Simulation summary

- Sc2(SeO3)3 (P63/m): r²SCAN+rVV10 bulk modulus B 26 GPa
- NbMgTl₃K₈O₃F₁₂ (I4mm): r²SCAN bulk modulus B 46 GPa
- YPdTl (P-62m): r²SCAN bulk modulus B 92 GPa
- SrBaGeO₄ (P2₁/m): r²SCAN bulk modulus B 58 GPa
- TiTaWRu (P4mm): r²SCAN bulk modulus B 239 GPa
- beryllium phosphide (I4₁/acd): r²SCAN bulk modulus B 96 GPa
- Hf₅NaN₆ (C2/m): r²SCAN bulk modulus B 244 GPa
- C₂₀H₁₂Cd₃N₁₄S₆ (P1̄): r²SCAN+rVV10 bulk modulus B 16 GPa
- C₂₄H₁₈BrCo₂KO₈ (P1̄): r²SCAN+rVV10 bulk modulus B 18 GPa
- CeKP₄O₁₂ (P2₁): r²SCAN+U bulk modulus B 46 GPa
- SrMg₃C₄O₁₂ (R32): r²SCAN bulk modulus B 105 GPa
- BiPdBaSb (Cmcm): r²SCAN+rVV10 bulk modulus B 60 GPa